DFT results

formula & symmetry & case & functional & result \\
\hline
Co4Pt & I4/m & (110) surface, 12.0 Å film & GGA-PBEsol & average distance from each atom to its closest neighbor 2.414 Å; geometric slab thickness excluding atomic radii 10.91 Å; shortest interatomic distance d$_{min}$ 2.333 Å \\
orthorhombic TiV$_2$Mn intermetallic & Immm & (100) face, 7.3 Å thick layer & GGA-PBEsol & average distance from each atom to its closest neighbor 2.454 Å; geometric slab thickness excluding atomic radii 5.853 Å; shortest interatomic distance d$_{min}$ 2.376 Å \\
trigonal strontium silver tin phosphide (Sr$_3$Ag$_2$Sn$_2$P$_4$) & P-3m1 & fixed Sr$_3$Ag$_2$Zn$_2$P$_4$ cell & GGA-PBEsol & average distance from each atom to its closest neighbor 2.692 Å; mean bond length between the Sn site and its 4 nearest neighbours 2.893 Å \\
rhombohedral LaRuCo$_2$ intermetallic & R3m & (11-20) face, 6.2 Å thick layer & r²SCAN & average distance from each atom to its closest neighbor 2.444 Å; geometric slab thickness excluding atomic radii 4.569 Å; shortest interatomic distance d$_{min}$ 2.366 Å \\
cubic ScCu$_2$Zn intermetallic & Fm-3m & fixed ScAu$_2$Zn cell & r²SCAN & average distance from each atom to its closest neighbor 2.826 Å; mean bond length between the Cu site and its 8 nearest neighbours 2.826 Å \\
Ir2CuZn5 & I4/mmm & on the lattice of Ni2CuZn5 & r²SCAN & average distance from each atom to its closest neighbor 2.568 Å; mean bond length between the Ir site and its 12 nearest neighbours 2.591 Å \\
hexagonal Zn$_4$Cu$_2$GeSi & P-6m2 & fixed Rh$_2$Zn$_4$GeSi cell & r²SCAN & average distance from each atom to its closest neighbor 2.497 Å; mean bond length between the Cu site and its 11 nearest neighbours 2.634 Å \\
trigonal Hg6SSeTe4 & P3m1 & using the Cd6SSeTe4 cell parameters & r²SCAN & average distance from each atom to its closest neighbor 2.739 Å; mean bond length between the Hg site and its 4 nearest neighbours 2.768 Å \\
tetragonal CoPtNi$_2$Al$_4$ intermetallic & P4mm & (110) face, 10.2 Å thick layer & r²SCAN & average distance from each atom to its closest neighbor 2.457 Å; geometric slab thickness excluding atomic radii 8.477 Å; shortest interatomic distance d$_{min}$ 2.377 Å \\
tetragonal Fe$_7$Al intermetallic & I4/mmm & (001) biaxial strain, ε$_∥$ = +3.6%, ε$_⊥$ = 0 & GGA-PBEsol & average distance from each atom to its closest neighbor 2.467 Å; shortest Fe–neighbor distance in the first coordination shell 2.450 Å; largest Fe–ligand distance in the first coordination shell 2.932 Å \\
rhombohedral Al$_4$CdAs$_4$Se(11-20) & R3m & 8.1 Å thick layer & HSE & average distance from each atom to its closest neighbor 2.435 Å; geometric slab thickness excluding atomic radii 6.851 Å; shortest interatomic distance d$_{min}$ 2.352 Å \\
orthorhombic Ba$_2$PbAsBi & Cmc2$_1$ & fixed Ba$_2$HgAsBi cell & r²SCAN & average distance from each atom to its closest neighbor 3.061 Å; mean bond length between the Pb site and its 2 nearest neighbours 2.861 Å \\
tetragonal AlIn$_4$P$_4$Sb(100) & I-4m2 & 8.4 Å thick layer & GGA-PBEsol & average distance from each atom to its closest neighbor 2.505 Å; geometric slab thickness excluding atomic radii 7.469 Å; shortest interatomic distance d$_{min}$ 2.339 Å \\
orthorhombic HgCdMg$_2$S$_2$Se$_2$ & Pmm2 & (010) biaxial strain, ε$_∥$ = +3%, ε$_⊥$ = 0 & r²SCAN & average distance from each atom to its closest neighbor 2.572 Å; shortest Mg–neighbor distance in the first coordination shell 2.529 Å; largest Mg–ligand distance in the first coordination shell 2.612 Å \\
scandium bismuth telluride (Sc$_3$BiTe$_2$) & - & slab cut parallel to the (001) plane, roughly 12 angstroms thick, using the ordered phase's crystallographic axes, outermost tellurium atoms replaced by sulfur & GGA-PBEsol & average distance from each atom to its closest neighbor 2.749 Å; thickness excluding van der Waals radii 10.10 Å; nearest-neighbour separation between a substitutional atom and the host film 2.529 Å \\
monoclinic zinc tin arsenide (Zn$_2$SnAs$_3$) & Cc & (010) face, 18.3 Å thick layer & r²SCAN & average distance from each atom to its closest neighbor 2.460 Å; geometric slab thickness excluding atomic radii 16.84 Å; shortest interatomic distance d$_{min}$ 2.397 Å \\
rhombohedral titanium nitride (Ti$_2$N) & R-3m & fixed Hf$_2$N cell & GGA-PBEsol & average distance from each atom to its closest neighbor 2.133 Å; mean bond length between the Ti site and its 3 nearest neighbours 2.133 Å \\
tetragonal Al$_2$GaAs$_2$Sb & I-4m2 & uniaxial ε_[100] = +2.25%, ε$_⊥$ = 0 & r²SCAN & average distance from each atom to its closest neighbor 2.522 Å; shortest Al–neighbor distance in the first coordination shell 2.492 Å; largest Al–ligand distance in the first coordination shell 2.650 Å \\
orthorhombic ScTeSe(010) & Cmcm & 14.5 Å thick layer & r²SCAN & average distance from each atom to its closest neighbor 2.769 Å; geometric slab thickness excluding atomic radii 13.60 Å; shortest interatomic distance d$_{min}$ 2.654 Å \\
tetragonal ordered Mg$_{0.25}$Cd$_{0.75}$ & I4/mmm & fixed MgAg$_3$ cell & r²SCAN & average distance from each atom to its closest neighbor 2.907 Å; mean bond length between the Cd site and its 12 nearest neighbours 2.911 Å \\
LaSeF & P4/nmm & on the lattice of LaSF & r²SCAN & average distance from each atom to its closest neighbor 2.691 Å; mean bond length between the Se site and its 13 nearest neighbours 3.221 Å \\
half-Heusler PdTiGe & - & (110) biaxial strain, ε$_∥$ = +1.5%, ε$_⊥$ = 0 & r²SCAN & average distance from each atom to its closest neighbor 2.583 Å; shortest Pd–neighbor distance in the first coordination shell 2.582 Å; largest Pd–ligand distance in the first coordination shell 2.597 Å \\
Ti4Ta4SiGe3 & Amm2 & +2.4% biaxial strain in the (100) plane, other dimensions held & GGA-PBEsol & average distance from each atom to its closest neighbor 2.659 Å; shortest Ge–neighbor distance in the first coordination shell 2.659 Å; largest Ge–ligand distance in the first coordination shell 2.800 Å \\
rock-salt HfC & Fm-3m & +3% biaxial strain in the (111) plane, other dimensions held & r²SCAN & average distance from each atom to its closest neighbor 2.367 Å; shortest C–neighbor distance in the first coordination shell 2.367 Å; largest C–ligand distance in the first coordination shell 2.367 Å \\
orthorhombic strontium lead hafnium oxide (SrPbHf$_2$O$_6$) & Imm2 & fixed BaPbHf$_2$O$_6$ cell & HSE & average distance from each atom to its closest neighbor 2.171 Å; mean bond length between the Sr site and its 12 nearest neighbours 2.953 Å \\
tetragonal Hf$_2$Ni$_2$Sn intermetallic & P4$_2$/mnm & (100) face, 3.5 Å thick layer & r²SCAN & average distance from each atom to its closest neighbor 2.547 Å; geometric slab thickness excluding atomic radii 1.844 Å; shortest interatomic distance d$_{min}$ 2.496 Å \\
Pd3In2As & Cmc21 & (100) surface, 11.6 Å film & GGA-PBEsol & average distance from each atom to its closest neighbor 2.546 Å; shortest interatomic distance d$_{min}$ 2.426 Å \\
trigonal ordered Sr$_{0.5}$Ca$_{0.5}$Si$_2$(11-20) & P-3m1 & 3.9 Å thick layer & r²SCAN & average distance from each atom to its closest neighbor 2.606 Å; geometric slab thickness excluding atomic radii 2.202 Å; shortest interatomic distance d$_{min}$ 2.310 Å \\
tetragonal ZnCd$_2$SeTe$_2$(100) & I-4m2 & 11.0 Å thick layer & HSE & average distance from each atom to its closest neighbor 2.639 Å; geometric slab thickness excluding atomic radii 9.453 Å; shortest interatomic distance d$_{min}$ 2.593 Å \\
tetragonal HfMo$_3$CN$_3$ & P4mm & fixed Ti$_3$HfCN$_3$ cell & r²SCAN & average distance from each atom to its closest neighbor 2.129 Å; mean bond length between the Mo site and its 6 nearest neighbours 2.183 Å \\
tetragonal MgBaAsF & P4/nmm & fixed BaMgPF cell & r²SCAN & average distance from each atom to its closest neighbor 2.638 Å; mean bond length between the As site and its 4 nearest neighbours 2.653 Å \\
NaO & Immm & (010) surface, 9.7 Å film & HSE & average distance from each atom to its closest neighbor 1.881 Å; geometric slab thickness excluding atomic radii 8.441 Å; shortest interatomic distance d$_{min}$ 1.499 Å \\